We ran r2SCAN on GaFe14Cr [Cmmm, #65] and found that its orbital-resolved DOS at EF for Cr 3d (eV⁻¹ per Cr atom) is 0.69, its orbital-resolved DOS at EF for Fe 3d (eV⁻¹ per Fe atom) is 0.49, its orbital-resolved DOS at EF for Ga 4s (eV⁻¹ per Ga atom) is 0.027 and its orbital-resolved DOS at EF for Ga 4p (eV⁻¹ per Ga atom) is 0.23.

We ran r2SCAN on Bi5GaPd4 [C2/m, #12] and found that its orbital-resolved DOS at EF for Pd 4d (eV⁻¹ per Pd atom) is 0.20, its orbital-resolved DOS at EF for Ga 4s (eV⁻¹ per Ga atom) is 0.10, its orbital-resolved DOS at EF for Ga 4p (eV⁻¹ per Ga atom) is 0.25, its orbital-resolved DOS at EF for Bi 6s (eV⁻¹ per Bi atom) is 0.035 and its orbital-resolved DOS at EF for Bi 6p (eV⁻¹ per Bi atom) is 0.46.

We ran r2SCAN on Al3FeLa3Ge2 [P-62m, #189] and found that its orbital-resolved DOS at EF for La 5d (eV⁻¹ per La atom) is 0.22, its orbital-resolved DOS at EF for La 4f (eV⁻¹ per La atom) is 0.018, its orbital-resolved DOS at EF for Fe 3d (eV⁻¹ per Fe atom) is 0.62, its orbital-resolved DOS at EF for Al 3p (eV⁻¹ per Al atom) is 0.041, its orbital-resolved DOS at EF for Ge 4s (eV⁻¹ per Ge atom) is 0.001 and its orbital-resolved DOS at EF for Ge 4p (eV⁻¹ per Ge atom) is 0.024.

We ran r2SCAN on CuRhSr6 [P-31c, #163] and found that its orbital-resolved DOS at EF for Sr 4d (eV⁻¹ per Sr atom) is 0.65, its orbital-resolved DOS at EF for Rh 4d (eV⁻¹ per Rh atom) is 0.12 and its orbital-resolved DOS at EF for Cu 3d (eV⁻¹ per Cu atom) is 0.031.

We ran r2SCAN on Pd4NiCo [Cmmm, #65] and found that its orbital-resolved DOS at EF for Co 3d (eV⁻¹ per Co atom) is 0.89, its orbital-resolved DOS at EF for Ni 3d (eV⁻¹ per Ni atom) is 1.48 and its orbital-resolved DOS at EF for Pd 4d (eV⁻¹ per Pd atom) is 0.49.

When NdNi2Ge2 [I4/mmm] is calculated with r2SCAN, the orbital-resolved DOS at EF for Nd 5d (eV⁻¹ per Nd atom) is 0.74, the orbital-resolved DOS at EF for Ni 3d (eV⁻¹ per Ni atom) is 0.83, the orbital-resolved DOS at EF for Ge 4s (eV⁻¹ per Ge atom) is 0.041 and the orbital-resolved DOS at EF for Ge 4p (eV⁻¹ per Ge atom) is 0.34.

We ran r2SCAN on GaPt3Ba3 [C2/m, #12] and found that its orbital-resolved DOS at EF for Ba 5d (eV⁻¹ per Ba atom) is 0.37, its orbital-resolved DOS at EF for Pt 5d (eV⁻¹ per Pt atom) is 0.13, its orbital-resolved DOS at EF for Ga 4s (eV⁻¹ per Ga atom) is 0.079 and its orbital-resolved DOS at EF for Ga 4p (eV⁻¹ per Ga atom) is 0.55.

When FeNi4Zn5 [P4/mmm] is calculated with r2SCAN, the orbital-resolved DOS at EF for Fe 3d (eV⁻¹ per Fe atom) is 0.84, the orbital-resolved DOS at EF for Ni 3d (eV⁻¹ per Ni atom) is 0.34 and the orbital-resolved DOS at EF for Zn 3d (eV⁻¹ per Zn atom) is 0.012.

We ran r2SCAN on GaSc3N [Pm-3m, #221] and found that its orbital-resolved DOS at EF for Sc 3d (eV⁻¹ per Sc atom) is 0.69, its orbital-resolved DOS at EF for Ga 4s (eV⁻¹ per Ga atom) is 0.00, its orbital-resolved DOS at EF for Ga 4p (eV⁻¹ per Ga atom) is 0.006 and its orbital-resolved DOS at EF for N 2p (eV⁻¹ per N atom) is 0.023.

We ran r2SCAN on Zn2AuCu2Ni2 [C2/m, #12] and found that its orbital-resolved DOS at EF for Ni 3d (eV⁻¹ per Ni atom) is 0.78, its orbital-resolved DOS at EF for Cu 3d (eV⁻¹ per Cu atom) is 0.10, its orbital-resolved DOS at EF for Au 5d (eV⁻¹ per Au atom) is 0.14 and its orbital-resolved DOS at EF for Zn 3d (eV⁻¹ per Zn atom) is 0.011.

We ran r2SCAN on Al4AuPt3La2 [P-4m2, #115] and found that its orbital-resolved DOS at EF for La 5d (eV⁻¹ per La atom) is 1.03, its orbital-resolved DOS at EF for La 4f (eV⁻¹ per La atom) is 0.10, its orbital-resolved DOS at EF for Pt 5d (eV⁻¹ per Pt atom) is 0.28, its orbital-resolved DOS at EF for Au 5d (eV⁻¹ per Au atom) is 0.12 and its orbital-resolved DOS at EF for Al 3p (eV⁻¹ per Al atom) is 0.64.

When NiCa [Cmcm, #63] is calculated with r2SCAN, the orbital-resolved DOS at EF for Ca 3d (eV⁻¹ per Ca atom) is 0.21 and the orbital-resolved DOS at EF for Ni 3d (eV⁻¹ per Ni atom) is 0.48.

We ran r2SCAN on Au2CoZr6 [P-62m, #189] and found that its orbital-resolved DOS at EF for Zr 4d (eV⁻¹ per Zr atom) is 1.41, its orbital-resolved DOS at EF for Co 3d (eV⁻¹ per Co atom) is 0.75 and its orbital-resolved DOS at EF for Au 5d (eV⁻¹ per Au atom) is 0.18.

When La5SrTe8 [I-4, #82] is calculated with r²SCAN+rVV10, the orbital-resolved DOS at EF for Sr 4d (eV⁻¹ per Sr atom) is 0.24, the orbital-resolved DOS at EF for La 5d (eV⁻¹ per La atom) is 1.07, the orbital-resolved DOS at EF for La 4f (eV⁻¹ per La atom) is 0.34, the orbital-resolved DOS at EF for Te 5s (eV⁻¹ per Te atom) is 0.012 and the orbital-resolved DOS at EF for Te 5p (eV⁻¹ per Te atom) is 0.067.

We ran r2SCAN on Au5Ca12N2 [C2/m, #12] and found that its orbital-resolved DOS at EF for Ca 3d (eV⁻¹ per Ca atom) is 0.27, its orbital-resolved DOS at EF for Au 5d (eV⁻¹ per Au atom) is 0.016 and its orbital-resolved DOS at EF for N 2p (eV⁻¹ per N atom) is 0.12.

We ran r2SCAN on AlPdMg4 [I422, #97] and found that its orbital-resolved DOS at EF for Pd 4d (eV⁻¹ per Pd atom) is 0.11 and its orbital-resolved DOS at EF for Al 3p (eV⁻¹ per Al atom) is 0.45.

When Ni4Sr2SbAs3 [P-4m2, #115] is calculated with r2SCAN, the orbital-resolved DOS at EF for Sr 4d (eV⁻¹ per Sr atom) is 0.34, the orbital-resolved DOS at EF for Ni 3d (eV⁻¹ per Ni atom) is 0.79, the orbital-resolved DOS at EF for Sb 5s (eV⁻¹ per Sb atom) is 0.067, the orbital-resolved DOS at EF for Sb 5p (eV⁻¹ per Sb atom) is 0.34, the orbital-resolved DOS at EF for As 4s (eV⁻¹ per As atom) is 0.051 and the orbital-resolved DOS at EF for As 4p (eV⁻¹ per As atom) is 0.44.

When AuCu3-type Pt3Tm is calculated with r2SCAN, the orbital-resolved DOS at EF for Tm 5d (eV⁻¹ per Tm atom) is 0.24 and the orbital-resolved DOS at EF for Pt 5d (eV⁻¹ per Pt atom) is 0.77.

When Fe4GeAs3 [Pm, #6] is calculated with r2SCAN, the orbital-resolved DOS at EF for Fe 3d (eV⁻¹ per Fe atom) is 0.77, the orbital-resolved DOS at EF for Ge 4s (eV⁻¹ per Ge atom) is 0.036, the orbital-resolved DOS at EF for Ge 4p (eV⁻¹ per Ge atom) is 0.16, the orbital-resolved DOS at EF for As 4s (eV⁻¹ per As atom) is 0.030 and the orbital-resolved DOS at EF for As 4p (eV⁻¹ per As atom) is 0.14.

When Ir12ZrHf3 [P4/mmm, #123] is calculated with r2SCAN, the orbital-resolved DOS at EF for Hf 5d (eV⁻¹ per Hf atom) is 0.28, the orbital-resolved DOS at EF for Zr 4d (eV⁻¹ per Zr atom) is 0.31 and the orbital-resolved DOS at EF for Ir 5d (eV⁻¹ per Ir atom) is 0.67.

We ran r2SCAN on Pt6Ni5Mo [Immm, #71] and found that its orbital-resolved DOS at EF for Mo 4d (eV⁻¹ per Mo atom) is 0.52, its orbital-resolved DOS at EF for Ni 3d (eV⁻¹ per Ni atom) is 0.87 and its orbital-resolved DOS at EF for Pt 5d (eV⁻¹ per Pt atom) is 0.46.

When Zr6PtN4 [Cmcm, #63] is calculated with r2SCAN, the orbital-resolved DOS at EF for Pt 5d (eV⁻¹ per Pt atom) is 0.27, the orbital-resolved DOS at EF for Zr 4d (eV⁻¹ per Zr atom) is 0.52 and the orbital-resolved DOS at EF for N 2p (eV⁻¹ per N atom) is 0.094.

When Ni2VMg [P4/mmm, #123] is calculated with r2SCAN, the orbital-resolved DOS at EF for V 3d (eV⁻¹ per V atom) is 1.03 and the orbital-resolved DOS at EF for Ni 3d (eV⁻¹ per Ni atom) is 0.49.

We ran r2SCAN on GaAg2Mg4 [R-3m, #166] and found that its orbital-resolved DOS at EF for Ag 4d (eV⁻¹ per Ag atom) is 0.026, its orbital-resolved DOS at EF for Ga 4s (eV⁻¹ per Ga atom) is 0.10 and its orbital-resolved DOS at EF for Ga 4p (eV⁻¹ per Ga atom) is 0.47.

When Zr2AsS2 [R-3m, #166] is calculated with r²SCAN+rVV10, the orbital-resolved DOS at EF for Zr 4d (eV⁻¹ per Zr atom) is 0.78, the orbital-resolved DOS at EF for As 4s (eV⁻¹ per As atom) is 0.013, the orbital-resolved DOS at EF for As 4p (eV⁻¹ per As atom) is 0.096 and the orbital-resolved DOS at EF for S 3p (eV⁻¹ per S atom) is 0.17.

When Sc8CO4N3 [R-3m] is calculated with r2SCAN, the orbital-resolved DOS at EF for Sc 3d (eV⁻¹ per Sc atom) is 0.43, the orbital-resolved DOS at EF for C 2p (eV⁻¹ per C atom) is 0.056, the orbital-resolved DOS at EF for O 2p (eV⁻¹ per O atom) is 0.050 and the orbital-resolved DOS at EF for N 2p (eV⁻¹ per N atom) is 0.042.

When Mo3Rh6Pt [P21/m] is calculated with r2SCAN, the orbital-resolved DOS at EF for Mo 4d (eV⁻¹ per Mo atom) is 0.79, the orbital-resolved DOS at EF for Rh 4d (eV⁻¹ per Rh atom) is 0.78 and the orbital-resolved DOS at EF for Pt 5d (eV⁻¹ per Pt atom) is 0.68.

When Pt2Ni [P21/c, #14] is calculated with r2SCAN, the orbital-resolved DOS at EF for Ni 3d (eV⁻¹ per Ni atom) is 0.97 and the orbital-resolved DOS at EF for Pt 5d (eV⁻¹ per Pt atom) is 0.67.

When Mn4GaSiC2 [P-6m2] is calculated with r2SCAN, the orbital-resolved DOS at EF for Mn 3d (eV⁻¹ per Mn atom) is 0.70, the orbital-resolved DOS at EF for Ga 4s (eV⁻¹ per Ga atom) is 0.020, the orbital-resolved DOS at EF for Ga 4p (eV⁻¹ per Ga atom) is 0.12, the orbital-resolved DOS at EF for Si 3p (eV⁻¹ per Si atom) is 0.20 and the orbital-resolved DOS at EF for C 2p (eV⁻¹ per C atom) is 0.12.

We ran r2SCAN on Re2Cd2O7 [Fd-3m, #227] and found that its orbital-resolved DOS at EF for Cd 4d (eV⁻¹ per Cd atom) is 0.005, its orbital-resolved DOS at EF for Re 5d (eV⁻¹ per Re atom) is 0.72 and its orbital-resolved DOS at EF for O 2p (eV⁻¹ per O atom) is 0.13.

When Ga2Pd7Zr [I4/mmm, #139] is calculated with r2SCAN, the orbital-resolved DOS at EF for Zr 4d (eV⁻¹ per Zr atom) is 0.48, the orbital-resolved DOS at EF for Pd 4d (eV⁻¹ per Pd atom) is 0.17, the orbital-resolved DOS at EF for Ga 4s (eV⁻¹ per Ga atom) is 0.17 and the orbital-resolved DOS at EF for Ga 4p (eV⁻¹ per Ga atom) is 0.28.

We ran r2SCAN on Zn2Rb3F9 [R-3c, #167] and found that its orbital-resolved DOS at EF for Zn 3d (eV⁻¹ per Zn atom) is 1.11 and its orbital-resolved DOS at EF for F 2p (eV⁻¹ per F atom) is 0.83.